Computed values

At the r2SCAN level, HoScS3 [Pnma] shows a phonon entropy at 50 K of 16.0 J/(mol K), a phonon entropy at 100 K of 47.5 J/(mol K), a phonon entropy at 200 K of 106.5 J/(mol K), a phonon entropy at 298 K of 150.0 J/(mol K), a phonon entropy at 600 K of 233.0 J/(mol K) and a phonon entropy at 1000 K of 295.5 J/(mol K).

At the r2SCAN level, LaMgZn₁₀ [#47] shows an energy above the convex hull of 71 meV/atom, a cohesive energy of the solid of 1.89 eV atom⁻¹, a Fermi-level density of states of 0.26 per eV per atom, a bare linear specific-heat coefficient γb of 7.3 mJ/(mol K²) and a calculated density of 6.67 g cm⁻³.

At the PBEsol level, Sn₃PbTe₄ [#221] shows an average linear thermal expansion coefficient at room temperature of 19.53 ppm/°C, a Grüneisen γ(300 K) of 2.197, a Cp (300 K) of 204.64 J/(mol K) and a S_298.15 of 412.08 J/(mol K).

At the r2SCAN+rVV10 level, amorphous (SiO₂)₀.₇₉₆(ZrO₂)₀.₁₅₇(Al₂O₃)₀.₀₄₇ (remark: a learned potential made the glass; the cells have voids) shows a vibrational entropy at room temperature of 1.80 k_B per atom and a zero-point vibrational energy of 98.1 meV/atom.